When lithium copper arsenide (Li₂CuAs) (P6₃/mmc) is calculated with PBEsol, the cell volume V is 116.2 Å³, the number of atoms in the cell is 8 and the volume per atom is 14.52 Å³.

We ran PET-MAD-S 1.6 (machine-learned potential) on mercury silver iodide (HgAg₂I₄) (I4̄2m) and found that its cell volume V (14 atoms) is 535.2 Å³.

We ran r²SCAN on SiGe (Imm2) and found that its cell volume V is 256.9 Å³ and its number of formula units Z is 6.

We ran r²SCAN on CoNi₃Pd₄ intermetallic (R3m) and found that its cell volume V (hexagonal axes) is 314.4 Å³ and its number of formula units Z is 3.

We ran r2SCAN+rVV10 on CsLiTe (Pmma) and found that its cell volume V (6 atoms) is 242.2 Å³.

When potassium rubidium silver selenide (KRb₃Ag₄Se₄) (I4mm) is calculated with PBEsol, the cell volume V is 639.1 Å³ and the number of formula units Z is 2.

We ran r²SCAN on Y2TaNbO8 (P-1) and found that its cell volume V is 157.4 Å³, its number of formula units Z is 1 and its volume per atom is 13.12 Å³.

We ran r²SCAN on Pd₇Cu intermetallic (I4/mmm) and found that its cell volume V is 232.4 Å³ and its number of atoms in the cell is 16.

When uranium copper antimonide (UCuSb₂) (P2₁/m) is calculated with r²SCAN, the cell volume V (Z = 2) is 187.0 Å³ and the volume per atom is 23.37 Å³.

We ran PBE on Ag (Fm-3m) and found that its cell volume V is 71.31 Å³ and its number of atoms in the cell is 4.

We ran optB86b-vdW on Sn3Se4 (R-3m) and found that its cell volume V (hexagonal axes) is 560.1 Å³ and its number of formula units Z is 3.

We ran HSE06 on gold aluminum gallium oxide (Au₂AlGaO₄) (R3̄m) and found that its cell volume V (hexagonal axes) is 277.8 Å³ and its number of formula units Z is 3.

We ran r2SCAN+rVV10 on Rb2PdCr2Te4 (P42/nnm) and found that its cell volume V is 550.8 Å³, its number of atoms in the cell is 18 and its volume per atom is 30.60 Å³.

When hafnium tin oxide (HfSn₃O₈) (P4̄m2) is calculated with PBEsol, the cell volume V (Z = 1) is 135.5 Å³.

We ran MACE-MPA-0 (machine-learned potential) on gold oxide (Au₄O₃) (I4₁/amd) and found that its cell volume V is 468.2 Å³ and its number of atoms in the cell is 28.

When AgI3 (R-3m) is calculated with r²SCAN, the cell volume V (hexagonal axes, Z = 3) is 476.9 Å³.